Calculated properties

At the r2SCAN+rVV10 level, monoclinic Ag2HgS4Sn [Pc, No. 7] shows a total magnetic moment of 0.00 μB per formula unit. According to r2SCAN+rVV10, monoclinic ClKMgTe [P2_1/c, No. 14] has a total magnetic moment of 0.00 μB per formula unit.